orthorhombic La3Ir2Sn7 (space group Cmmm) was studied in r2SCAN meta-GGA, where its number of electrons in occupied 5s states per Sn atom equals 1.4, its occupied Sn 5s band center relative to the Fermi level equals -7.53 eV, its number of electrons in occupied 5p states per Sn atom equals 2.6 and its occupied Sn 5p band center relative to the Fermi level equals -2.91 eV.
orthorhombic LaMgIn (space group Imma) was studied in r2SCAN meta-GGA, where its number of electrons in occupied 5d states per La atom equals 2.4, its occupied La 5d band center relative to the Fermi level equals -1.45 eV, its number of electrons in occupied 4f states per La atom equals 0.1, its occupied La 4f band center relative to the Fermi level equals -0.91 eV, its number of electrons in occupied 5s states per In atom equals 1.3 and its occupied In 5s band center relative to the Fermi level equals -5.54 eV.
Within r2SCAN meta-GGA, LaCo2Cu (space group R3m) is found to have a number of electrons in occupied 5d states per La atom of 2.3, an occupied La 5d band center relative to the Fermi level of -2.20 eV, a number of electrons in occupied 4f states per La atom of 0.2, an occupied La 4f band center relative to the Fermi level of -1.78 eV, a number of electrons in occupied 3d states per Co atom of 7.8 and an occupied Co 3d band center relative to the Fermi level of -2.30 eV.
Within r2SCAN meta-GGA, cubic LaIrP (space group P2_13) is found to have a number of electrons in occupied 3p states per P atom of 3.5 and an occupied P 3p band center relative to the Fermi level of -4.56 eV.
Within r2SCAN+rVV10, Cs4TlCe3Se8 (space group R-3m) is found to have a number of electrons in occupied 4f states per Ce atom of 1.1, an occupied Ce 4f band center relative to the Fermi level of -0.49 eV, a number of electrons in occupied 4p states per Se atom of 4.8 and an occupied Se 4p band center relative to the Fermi level of -2.08 eV.
sarabauite (CaSb10O10S6) was studied in r2SCAN meta-GGA, where its number of electrons in occupied 3p states per S atom equals 4.6 and its occupied S 3p band centre relative to the VBM equals -2.20 eV.
Within r2SCAN+rVV10, monoclinic C12H11NO3 (space group Pc) is found to have a number of electrons in occupied 2p states per C atom of 2.8, an occupied C 2p band centre relative to the VBM of -4.61 eV, a number of electrons in occupied 1s states per H atom of 0.7, an occupied H 1s band centre relative to the VBM of -5.88 eV, a number of electrons in occupied 2p states per O atom of 4.7 and an occupied O 2p band centre relative to the VBM of -3.09 eV.
Within r2SCAN+rVV10, orthorhombic La2ZnSb (space group Amm2) is found to have a number of electrons in occupied 5s states per Sb atom of 1.5, an occupied Sb 5s band center relative to the Fermi level of -9.74 eV, a number of electrons in occupied 5p states per Sb atom of 3.8 and an occupied Sb 5p band center relative to the Fermi level of -2.81 eV.
Within r2SCAN meta-GGA, tetragonal Cr3Pd12Al (space group P4/mmm) is found to have a number of electrons in occupied 3d states per Cr atom of 4.8, an occupied Cr 3d band center relative to the Fermi level of -1.83 eV, a number of electrons in occupied 4d states per Pd atom of 9.3, an occupied Pd 4d band center relative to the Fermi level of -2.83 eV, a number of electrons in occupied 3p states per Al atom of 1.9 and an occupied Al 3p band center relative to the Fermi level of -4.01 eV.
orthorhombic La5RhSi2 (space group Pnma) was studied in r2SCAN meta-GGA, where its number of electrons in occupied 5d states per La atom equals 2.1, its occupied La 5d band center relative to the Fermi level equals -1.74 eV, its number of electrons in occupied 4f states per La atom equals 0.2, its occupied La 4f band center relative to the Fermi level equals -1.53 eV, its number of electrons in occupied 4d states per Rh atom equals 8.2 and its occupied Rh 4d band center relative to the Fermi level equals -2.88 eV.
orthorhombic RbAgPdF5 (space group Imma) was studied in r2SCAN meta-GGA, where its number of electrons in occupied 2p states per F atom equals 5.6 and its occupied F 2p band center relative to the Fermi level equals -3.92 eV.
Within r2SCAN meta-GGA, orthorhombic CuAgZn3 (space group Pnma) is found to have a number of electrons in occupied 3d states per Cu atom of 9.8, an occupied Cu 3d band center relative to the Fermi level of -3.39 eV, a number of electrons in occupied 4d states per Ag atom of 9.8, an occupied Ag 4d band center relative to the Fermi level of -5.75 eV, a number of electrons in occupied 3d states per Zn atom of 10 and an occupied Zn 3d band center relative to the Fermi level of -7.90 eV.
Within r2SCAN meta-GGA, monoclinic Ca3Ce2NpN6 (space group C2/m) is found to have a number of electrons in occupied 5d states per Ce atom of 1.7, an occupied Ce 5d band centre relative to the VBM of -2.74 eV, a number of electrons in occupied 4f states per Ce atom of 0.9, an occupied Ce 4f band centre relative to the VBM of -1.70 eV, a number of electrons in occupied 6d states per Np atom of 1.7 and an occupied Np 6d band centre relative to the VBM of -2.81 eV.
Within r2SCAN+rVV10, monoclinic BaPdPtBi2 (space group P2_1/m) is found to have a number of electrons in occupied 6s states per Bi atom of 1.8, an occupied Bi 6s band center relative to the Fermi level of -11.21 eV, a number of electrons in occupied 6p states per Bi atom of 3.6 and an occupied Bi 6p band center relative to the Fermi level of -3.15 eV.
Cu3Ag2In8 (space group Cmmm) was studied in r2SCAN meta-GGA, where its number of electrons in occupied 3d states per Cu atom equals 9.7, its occupied Cu 3d band center relative to the Fermi level equals -3.51 eV, its number of electrons in occupied 4d states per Ag atom equals 9.7, its occupied Ag 4d band center relative to the Fermi level equals -5.75 eV, its number of electrons in occupied 5s states per In atom equals 1.2 and its occupied In 5s band center relative to the Fermi level equals -5.66 eV.
Sc4Pt3Au (space group R-3m) was studied in r2SCAN meta-GGA, where its number of electrons in occupied 3d states per Sc atom equals 1.8, its occupied Sc 3d band center relative to the Fermi level equals -2.93 eV, its number of electrons in occupied 5d states per Pt atom equals 9.0, its occupied Pt 5d band center relative to the Fermi level equals -3.78 eV, its number of electrons in occupied 5d states per Au atom equals 9.6 and its occupied Au 5d band center relative to the Fermi level equals -5.43 eV.